DFT results

With DFT (r2SCAN), we obtain for PtAu3 (space group #12) an average volume of platinum atoms by Bader partitioning of 17.1 Å^3 and an average volume of gold atoms by Bader partitioning of 16.8 Å^3.

Calculations on Ti2Co3Si2 (space group #160) with DFT (r2SCAN) yield an average volume of titanium atoms by Bader partitioning of 9.2 Å^3, an average volume of cobalt atoms by Bader partitioning of 13.1 Å^3 and an average volume of silicon atoms by Bader partitioning of 15.1 Å^3.

Calculations on Ag3In3Ga8 (space group Immm) with DFT (r2SCAN) yield an average volume of silver atoms by Bader partitioning of 19.3 Å^3, an average volume of indium atoms by Bader partitioning of 22.7 Å^3 and an average volume of gallium atoms by Bader partitioning of 18.5 Å^3.

Calculations on SnH5C2PO3 (space group #9) with r2SCAN+rVV10 yield an average volume of tin atoms by Bader partitioning of 24.9 Å^3, an average volume of hydrogen atoms by Bader partitioning of 6.8 Å^3, an average volume of carbon atoms by Bader partitioning of 10.6 Å^3, an average volume of phosphorus atoms by Bader partitioning of 3.4 Å^3 and an average volume of oxygen atoms by Bader partitioning of 15.6 Å^3.

With DFT (r2SCAN), we obtain for CaPd4Bi (space group #216) an average volume of calcium atoms by Bader partitioning of 12.9 Å^3, an average volume of palladium atoms by Bader partitioning of 18.6 Å^3 and an average volume of bismuth atoms by Bader partitioning of 24.8 Å^3.

Calculations on alpha-lithium zirconium phosphate with DFT (r2SCAN) yield an average volume of lithium atoms by Bader partitioning of 4.2 Å^3, an average volume of zirconium atoms by Bader partitioning of 10.0 Å^3, an average volume of phosphorus atoms by Bader partitioning of 2.8 Å^3 and an average volume of oxygen atoms by Bader partitioning of 17.3 Å^3.

Calculations on gallium(III) telluride (space group #9) with r2SCAN+rVV10 yield an average volume of gallium atoms by Bader partitioning of 18.2 Å^3 and an average volume of tellurium atoms by Bader partitioning of 39.8 Å^3.

Calculations on YScPd4Zn2 (space group #166) with DFT (r2SCAN) yield an average volume of yttrium atoms by Bader partitioning of 14.6 Å^3, an average volume of scandium atoms by Bader partitioning of 9.9 Å^3, an average volume of palladium atoms by Bader partitioning of 20.9 Å^3 and an average volume of zinc atoms by Bader partitioning of 14.1 Å^3.